compound & symmetry & method & result \\
\hline
Sc$_{5}$VN$_{6}$ (scandium vanadium nitride) & C2/m & r²SCAN & cell volume 261.8 Å³; number of formula units Z 2; volume per atom 10.91 Å³ \\
CuInO$_{3}$ (copper indium oxide) & R3m & r²SCAN+D4 & cell volume (hexagonal axes, 15 atoms) 167.7 Å³; volume per atom 11.18 Å³ \\
CaSbI & Fmmm & LDA & cell volume (Z = 8) 740.2 Å³ \\
Pb$_{15}$TiO$_{17}$ (lead titanium oxide) & Pmm2 & r²SCAN+rVV10 & cell volume (33 atoms) 615.4 Å³; volume per atom 18.65 Å³ \\
LiPbCoH$_{6}$ (lithium lead cobalt hydride) & P3m1 & MACE-MPA-0 (machine-learned potential) & cell volume (Z = 1) 88.88 Å³; volume per atom 9.876 Å³ \\
Cs$_{2}$Bi$_{2}$O$_{5}$ (cesium bismuth oxide) & Imma & r²SCAN & cell volume 684.0 Å³; number of atoms in the cell 36; volume per atom 19.00 Å³ \\
SrAl$_{4}$O$_{7}$ (strontium aluminum oxide) & C2/c & r²SCAN & cell volume 628.3 Å³; number of formula units Z 4 \\
Pt$_{5}$Se$_{4}$ (platinum selenide) & P2$_{1}$/c & OFR2 & cell volume 333.2 Å³; number of formula units Z 2 \\